DFT results

Calculations on MnAu5 (Cmmm) with PBEsol (remark: other calculations of this phase find no net moment) yield a total spin moment of 4.29 μB/formula unit. With r2SCAN, we obtain for Ni5O6 (C2/m) a total magnetic moment of 0.00 μB/formula unit. With r²SCANh, we obtain for CsRu(PO4)2 (P-3) a net magnetic moment per formula unit of 0.00 μB. With HISS, we obtain for Ca2CoNiO2 (I-42m) (remark: another spin order may be lower) a magnetic moment of 1.01 μB per formula unit. With r2SCAN, we obtain for IrAlGe (F-43m) a magnetic moment of 0.00 μB per formula unit. Calculations on nickel(II) stannate (R-3) with r2SCAN yield a total magnetic moment per formula unit of 0.00 μB. With PBEsol, we obtain for Y5Pb3 (P63/mcm) a net magnetic moment of 0.00 μB per formula unit. Calculations on K2SrBr4 (I-42d) with r2SCAN yield a total spin moment of 0.00 μB/formula unit. With rSCAN, we obtain for VSClBr (Imm2) (remark: another spin order may be lower) a total magnetic moment of 1.00 μB/formula unit. Calculations on CsBO2 (R-3c) with r2SCAN yield a total spin moment of 0.00 μB per formula unit. With r2SCAN, we obtain for Fe2PtNi4 (Cm) (remark: another spin order may be lower) a net moment per formula unit of 9.28 μB. With HSE06, we obtain for SrCuAs (P63/mmc) a net magnetic moment of 0.00 μB per formula unit. Calculations on MnFePt2 (I4/mmm) with r2SCAN yield a total magnetic moment per formula unit of 0.55 μB. Calculations on Mg5Se4S (Cmc21) with HSE06 yield a total magnetic moment of 0.00 μB per formula unit. Calculations on Fe3Co4Al (P4/mmm) with r2SCAN yield a total spin moment of 14.95 μB per formula unit. With r²SCAN+rVV10, we obtain for PtO(SO4) (P-1) a net magnetic moment of 0.00 μB/formula unit. Calculations on LaY2MgCo (P4/mmm) with r2SCAN yield a magnetic moment per formula unit of 0.47 μB. With r2SCAN, we obtain for BaPtSn3 (I4mm) a magnetic moment of 0.00 μB/formula unit. Calculations on SrEuGe2 (Amm2) with r2SCAN yield a magnetic moment of 7.18 μB/formula unit. Calculations on RbV8O16 (P-1) with PBE+U (remark: another spin order may be lower) yield a net magnetic moment per formula unit of 9.0 μB. With r2SCAN, we obtain for Nb12MoSn3 (Pmmm) a net magnetic moment per formula unit of 0.00 μB. Calculations on cotunnite-type europous chloride with vdW-DF2 yield a total spin moment per formula unit of 7.00 μB. Calculations on Hf2MnCd2 (I4/mmm) with r2SCAN yield a total spin moment of 0.00 μB/formula unit. Calculations on C15 CaPd2 with PBE yield a magnetic moment of 0.00 μB/formula unit.